Calculated properties

crystal & symmetry & system & method & remark & result \\
\hline
Pt$_{3}$RuZr$_{2}$Si$_{4}$ & #115 & - & PET-OMAD-S (machine-learned potential) & - & arithmetic mean of the Voigt and Reuss shear moduli 57.32 GPa; polycrystalline Young's modulus (Hill) 155.9 GPa; C$_{11}$ 229.0 GPa; C$_{12}$ 162.4 GPa; C$_{13}$ 158.2 GPa; C$_{33}$ 253.5 GPa \\
LaZnSbN & R3m & - & DFT-HSE06 & - & mean density of states in a window of roughly ±0.2 eV centred on E$_{F}$ 0.282 states/eV per atom; mean magnitude of the group velocity on the Fermi surface 7.070 10⁵ m/s \\
V2OF5 & P1 & - & r2SCAN+U & - & average Bader volume of V 7.3 Å3; average Bader volume of O 14.9 Å3; average Bader volume of F 14.0 Å3 \\
Ir$_{2}$FeTi$_{3}$ (110) & #123 & thickness t = 4.1 Å & DFT-HSE06 & - & mean density of states in a window of roughly ±0.2 eV centred on E$_{F}$ 0.573 states/eV per atom; degree of spin polarisation around E$_{F}$ 1.88 %; maximum local spin moment 3.072 μB \\
ordered BaHf$_{0.25}$Ti$_{0.75}$O$_{3}$ & #160 & - & DFT-r2SCAN & - & average volume per atom 13.2 Å3/atom \\
Na$_{3}$VO$_{4}$·3H$_{2}$O & #146 & - & DFT-r2SCAN & - & electron effective mass m$_{n}$* (density of states) 10 m0; N$_{C}$ (300 K) 8.5e+20 per cm³; ΔE to next CB 0.00 eV; effective hole mass 12 m0; hole density-of-states effective mass 21 m0; VB effective density of states at 300 K 2.3e+21 per cm³ \\
HgRbSb & #194 & - & r2SCAN+rVV10 & - & number of 4p electrons per rubidium atom in filled states 6.0; mean energy of the filled rubidium 4p states measured from the Fermi level -11.87 eV; number of 5d electrons per mercury atom in filled states 9.9; mean energy of the filled mercury 5d states measured from the Fermi level -7.48 eV; number of 5s electrons per antimony atom in filled states 1.8; mean energy of the filled antimony 5s states measured from the Fermi level -8.96 eV \\
CsAuI$_{4}$O$_{12}$ & #5 & - & DFT-r2SCAN & - & hull distance 5 meV per atom; cohesive energy per atom 2.86 eV per atom; density ρ 5.40 g cm⁻³; DFT+SOC formation energy -0.446 eV per atom \\
Sn$_{4}$AuPd$_{3}$Y$_{2}$ & #115 & - & DFT-r2SCAN & - & reflectivity for light of wavelength 450 nm 45 %; reflectivity for light of wavelength 550 nm 49 %; reflectivity for light of wavelength 633 nm 54 %; reflectivity for light of wavelength 650 nm 56 % \\
ZrCa$_{2}$S$_{2}$Se$_{2}$ & #139 & - & DFT-PBEsol & - & mean density of states in a window of roughly ±0.2 eV centred on E$_{F}$ 0.113 states/eV per atom \\
ordered Hf$_{0.5}$Ti$_{2.5}$Sn$_{2}$ & #83 & - & SCAN & doubtful: it includes the strain energy of another functional's geometry & E$_{form}$ -0.36 eV per atom \\
TlTi$_{2}$P$_{3}$O$_{12}$ & #167 & T/K = 300 & DFT-r2SCAN & - & 50% thermal conductivity accumulation frequency at 100 nm grain size 161 cm^-1; 90% thermal conductivity accumulation frequency at 100 nm grain size 387 cm^-1 \\
Co$_{21}$Mn$_{2}$B$_{6}$ & #225 & - & r2SCAN with spin–orbit coupling & - & orbital moment μ$_{L}$ of Mn for spins parallel to the a axis 0.011 μB \\
rock-salt ErSb & - & p-type carriers & DFT-HSE06 & - & maximum power factor per unit relaxation time (PF/τ) at 300 K 0.18 ×10¹⁰ W/(m K² s); maximum power factor per unit relaxation time (PF/τ) at 600 K 0.80 ×10¹⁰ W/(m K² s); maximum power factor per unit relaxation time (PF/τ) at 900 K 1.7 ×10¹⁰ W/(m K² s) \\
Zr$_{2}$InTe$_{4}$ & #12 & - & DFT-r2SCAN & - & polarization contrast in reflectance at 555 nm 12 points \\
Si$_{6}$Ge$_{5}$C & #157 & - & DFT-r2SCAN & - & average volume per atom 19.0 Å3/atom \\